DFT results

Na4Ta3SbO12 (P-1) by r2SCAN → unit cell volume 232.1 Å³, number of formula units Z 1, volume per atom 11.61 Å³
LaCu2Ga2 (P4/nmm) by PBEsol → unit cell volume (Z = 2) 178.2 Å³
ZrTiO4 (zirconium titanate) (Pc) by LDA → unit cell volume 127.3 Å³, number of atoms in the cell 12
Ti4Co2Al3Ga3 (I4/mmm) by r2SCAN+rVV10 → unit cell volume 341.0 Å³, number of atoms in the cell 24, volume per atom 14.21 Å³
LiPd4Cd8 (I4/mmm) by r2SCAN → conventional cell volume (Z = 2) 510.6 Å³
K2CuNbSe4 (Fddd) by r2SCAN+rVV10 → cell volume 1818 Å³, number of formula units Z 8
Sn3GeC2 (Imm2) by PET-MAD-S 1.6 (machine-learned potential) → unit cell volume 258.3 Å³, number of atoms in the cell 12, volume per atom 21.52 Å³
Ti2Pt2SnSi (P-4m2) by TM → volume of the conventional unit cell 108.3 Å³, number of atoms in the cell 6
rock salt titanium(IV) carbide by optB88-vdW → unit cell volume 81.43 Å³, number of formula units Z 4
BaSrIr2O6 (P3m1) by r2SCAN → volume of the unit cell 145.3 Å³, number of atoms in the cell 10, volume per atom 14.53 Å³
In2YScN4 (P3m1) by PBEsol → unit-cell volume 125.1 Å³, number of atoms in the cell 8
LaNiAg (Cmcm) by PBEsol → cell volume V (12 atoms) 244.1 Å³